1. In4PAsSb2 (space group P3m1): HSE06 calculated electronic gap between occupied and empty levels 0.083 eV
2. ZrNi2Be3 (space group Cmmm): r2SCAN formation energy -0.40 eV/atom
3. tetragonal K3CuF7 (space group P4/mbm): r2SCAN average Bader volume of K 18.8 Å³, average Bader volume of Cu 6.3 Å³, average Bader volume of F 14.6 Å³
4. orthorhombic LaPdAl (space group Pnma): r2SCAN bulk resistivity times mean free path along the axis where the product is largest 50.1 ×10⁻¹⁶ Ω m²